Ag3NbSe4 (space group P-43m) | r2SCAN+rVV10 | per-atom electron population of the occupied Ag(4d) states 9.7 | Ag 4d-band center vs. VBM (occupied states) -3.96 eV | per-atom electron population of the occupied Nb(4d) states 4.1 | Nb 4d-band center vs. VBM (occupied states) -2.99 eV | per-atom electron population of the occupied Se(4p) states 4.6 | Se 4p-band center vs. VBM (occupied states) -2.86 eV
tetragonal Zr2TaAl2 (space group P4/mbm, No. 127) | r2SCAN | DOS at E_F with SOC 0.75 per eV per atom | atomization energy per atom with SOC 5.51 eV/atom